With r2SCAN+rVV10, we obtain for AuTlI2Br6 in P-1 a per-atom electron population of the occupied Tl(6s) states of 2.0, a thallium 6s band centre (filled states only, valence band top at zero) of -3.52 eV, a per-atom electron population of the occupied Tl(6p) states of 0.8, a per-atom electron population of the occupied Au(5d) states of 9.2, a gold 5d band centre (filled states only, valence band top at zero) of -4.25 eV and a per-atom electron population of the occupied I(5p) states of 4.8.
Calculations on Cd on InAs(001) with r2SCAN with HSE06 band edges (remark: this method failed a lab check: a barrier's change between two contacts on one III–V crystal; this method failed a lab check: a barrier's change between two nitrides or other such compounds on Si or Ge) yield a barrier height ΦBn of -0.233 eV and a barrier height ΦBp of 0.483 eV.
Calculations on a Se interstitial in rhombohedral silver bismuth selenide (in the growth that favours it most) with r2SCAN with HSE06 band edges (remark: further charges may be stable) yield a defect formation energy with EF halfway between the VBM and CBM of 1.33 eV.
With r²SCAN, we obtain for a dilute solid solution of aluminum in Pd2SrSb2 in P4/nmm (remark: it replaces Sb) a ΔH_soln (at solute saturation) of 0.55 eV and a volume change of the host lattice of -10.4 Å³ per solute atom.
Calculations on MnTl6Cl8 in Fm-3m with r2SCAN+U+rVV10 shifted to the HSE06 gap yield an E_onset (direct absorption, α = 10/μm) of 4.15 eV, an optical absorption coefficient for vertical transitions at a wavelength of 589 nm of 0.00 per μm and an ideal PCE at 0.5 μm absorber thickness (direct transitions only) of 1.7 %.
With r²SCAN, we obtain for Ba3AgP8F48 in Fmm2 a formation energy from the elements of -2.96 eV per atom.
With HSE06, we obtain for V3Cu in Cmmm a frequency of the lowest Γ-point optical mode (negative values denote imaginary frequencies) of 81.02 1/cm.
Calculations on Ir3Ge in I4/mcm with r²SCAN yield a B0 of 303 GPa.
With r²SCAN, we obtain for ZnY5Se4 in I4/m a resistivity–mean free path product along the worst axis of 40.3 ×10⁻¹⁶ Ω m².
Calculations on Zr4Mg5 in I4/mmm (-2% biaxial strain in the (110) plane) with TASK yield a computed bandgap of 0.00 eV.
Calculations on NiMnSb(100) on a CrB(010) substrate with r2SCAN+rVV10 yield a minimum atom–atom distance between film and substrate of 2.08 Å and a contact potential across the interface of -0.407 eV.
Calculations on Na4ThSe4 in C2/m with r2SCAN+rVV10 yield a me*[010] of 0.57 m_0 and an electron mass parallel to the a-axis of 1.6 m_0.